{"formula": "tetragonal BaVMnP2", "sg": "I-4m2", "xc": "DFT (PBEsol)", "remark": "doubtful", "net magnetic moment μ [μB per atom]": 0.27}
{"formula": "Ca2Ga2O5 (010) contacted by HfW2 (110)", "xc": "r2SCAN+rVV10 with HSE06 band edges", "remark": "this method failed a lab check: a barrier's change between two metals on one substrate", "electron barrier height [eV]": 0.56, "hole barrier height [eV]": 3.45}
{"formula": "cubic CdZn3Se4(110) surface", "sg": "P-43m", "case": "CdZnSe2-terminated, with Se beneath, from the bulk band edges", "xc": "HSE06 hybrid DFT", "conduction band minimum below the vacuum level [eV]": 4.13}
{"formula": "orthorhombic AgAu2Zn", "sg": "Cmmm", "xc": "r2SCAN meta-GGA", "silver electric field gradient (Vzz) [×10²¹ V/m²]": -2.35, "EFG asymmetry (Ag)": 0.88, "zinc electric field gradient (Vzz) [×10²¹ V/m²]": -1.10, "EFG asymmetry (Zn)": 0.94, "Zn quadrupolar coupling constant CQ (absolute value) [MHz]": 3.23, "highest zero-field quadrupole resonance frequency of the Zn nuclei [MHz]": 0.863}
{"formula": "hexagonal Sc3CuAl3Si2", "sg": "P-62m", "xc": "r2SCAN meta-GGA", "ΔEf [eV atom⁻¹]": -0.66}
{"formula": "monoclinic lead titanate", "sg": "C2/m", "xc": "r2SCAN+rVV10", "remark": "elastically unstable", "single-crystal elastic constant C11 [GPa]": 130, "single-crystal elastic constant C12 [GPa]": 82.2, "single-crystal elastic constant C13 [GPa]": 60.2, "single-crystal elastic constant C22 [GPa]": 137, "single-crystal elastic constant C23 [GPa]": 65.9, "single-crystal elastic constant C33 [GPa]": 85.4}
{"formula": "tetragonal RbBaPaO4", "sg": "I4mm", "xc": "r2SCAN shifted to the HSE06 gap with spin–orbit coupling", "ordinary refractive index at 589 nm": 1.85, "refractive index at 589 nm for light polarized along c": 1.92}
{"formula": "monoclinic tin sesquioxide", "sg": "C2/m", "xc": "r2SCAN+rVV10", "n(Sn 5s) per atom summed over filled states": 1.1, "barycentre of the filled part of the Sn 5s band referenced to the valence band edge Ev [eV]": -5.63, "n(Sn 5p) per atom summed over filled states": 1.1, "barycentre of the filled part of the Sn 5p band referenced to the valence band edge Ev [eV]": -4.23, "n(O 2p) per atom summed over filled states": 5.0, "barycentre of the filled part of the O 2p band referenced to the valence band edge Ev [eV]": -3.88}
{"formula": "SrPdGe2", "sg": "R-3m", "xc": "r2SCAN meta-GGA", "unscreened free-carrier plasma energy ħω_p [eV]": 4.41, "minimum unscreened plasma energy over polarizations [eV]": 3.31, "ħω of the lowest plasmon [eV]": 13.55, "localised surface plasmon Q factor (−ε1/ε2) for 633 nm light": 0.07, "solar absorptance αs (opaque) [%]": 50, "T_vis of a 10 nm film [%]": 35}
{"formula": "monoclinic zirconia", "sg": "P2_1/c", "case": "free carriers (electrons)", "xc": "HSE06 with spin–orbit coupling", "Seebeck coefficient (1e+18 cm⁻³ doping, 600 K) [μV K⁻¹]": -693, "Seebeck coefficient (1e+19 cm⁻³ doping, 600 K) [μV K⁻¹]": -495, "Seebeck coefficient (1e+20 cm⁻³ doping, 600 K) [μV K⁻¹]": -300, "Seebeck coefficient (1e+21 cm⁻³ doping, 600 K) [μV K⁻¹]": -126}
{"formula": "monoclinic GdNpO5", "sg": "C2/c", "xc": "r2SCAN shifted to the HSE06 gap", "optical absorption edge at 1 μm⁻¹ (direct transitions only) [eV]": 3.23, "calculated absorption onset energy minus bandgap [eV]": 0.23, "optical absorption edge at 10 μm⁻¹ (direct transitions only) [eV]": 3.96, "absorption coefficient at 589 nm from direct transitions [per μm]": 0.00, "ideal solar cell efficiency for a 0.5 μm thick absorber with direct absorption only [%]": 2.7}
{"formula": "La3Ir2Si4", "sg": "C2/m", "xc": "r2SCAN meta-GGA", "bulk modulus K [GPa]": 102}
{"formula": "tetragonal RbSr2Cr2F11", "sg": "I4/mmm", "xc": "r2SCAN+U", "rubidium electric field gradient (Vzz) [×10²¹ V/m²]": -4.47, "EFG asymmetry (Rb)": 0.00, "Rb quadrupolar coupling constant CQ (absolute value) [MHz]": 14.4, "highest zero-field quadrupole resonance frequency of the Rb nuclei [MHz]": 7.21, "strontium electric field gradient (Vzz) [×10²¹ V/m²]": -1.06, "EFG asymmetry (Sr)": 0.00}
{"formula": "hexagonal Sc2Rh12P7", "sg": "P-6", "xc": "r2SCAN meta-GGA", "n(Sc 3d) per atom summed over filled states": 1.8, "band center ε_3d − EF of occupied Sc states [eV]": -2.79, "n(Rh 4d) per atom summed over filled states": 8.2, "band center ε_4d − EF of occupied Rh states [eV]": -3.35, "n(P 3p) per atom summed over filled states": 3.4, "band center ε_3p − EF of occupied P states [eV]": -5.63}
{"formula": "orthorhombic calcium metatantalate", "xc": "r2SCAN meta-GGA", "elastic compliance S11 at 0 K [1/TPa]": 4.59, "elastic compliance S22 at 0 K [1/TPa]": 2.84, "elastic compliance S33 at 0 K [1/TPa]": 5.97, "elastic compliance S12 at 0 K [1/TPa]": -0.19, "elastic compliance S13 at 0 K [1/TPa]": -2.18, "elastic compliance S23 at 0 K [1/TPa]": -0.64}
{"formula": "CaPtGe", "sg": "P213", "xc": "r2SCAN meta-GGA", "ΔEf [eV atom⁻¹]": -0.95}